Simulation summary

r2SCAN predicts that monoclinic BaCaO12Sn2Te2 (No. 4) has a calculated energy gap of 2.42 eV.

r2SCAN predicts that monoclinic BaCsF3 (No. 15) has an average Bader volume per Cs atom of 38.5 Å³, an average Bader volume per Ba atom of 25.5 Å³ and an average Bader volume per F atom of 19.6 Å³.

PET-OMat-S+D3(BJ) (machine-learned potential) gives orthorhombic Mo2ReS8V (No. 44) ((010)-plane biaxial strain: -1.2%) a V/N of 16.9 Å3/atom.

r2SCAN+rVV10 predicts that monoclinic Cu2NiSn4 (No. 12) (ε = +2% along [001], all other strain components zero) has a density of electronic states g(E) within roughly 0.2 eV on either side of the Fermi level of 0.340 states/eV per atom, a strain energy Es of 3.731 meV/atom and a σ (uniaxial, tension positive) of 2.972 GPa.